C2H6Cl5SeTa (Cmc21), +1.12% shear strain between [001] and [100] by HSE06+D3(BJ) (remark: doubtful: the cell may not be fully relaxed) → theoretical band gap 3.25 eV